First-principles data

Crystal  Space group  Case  Functional  c-axis lattice thermal conductivity at 300 K from the Boltzmann transport equation with r2SCAN [W m-1 K-1]
ordered Hg0.25Zn0.75Te  No. 121  temperature: 300  r²SCAN+rVV10  2.54
LuBiPo3  R3m  temperature: 300  r²SCAN+rVV10  0.85
Sn17Ge6  No. 217  temperature: 300  r2SCAN  7.48
CsIO3  No. 160  temperature: 300  r2SCAN  1.02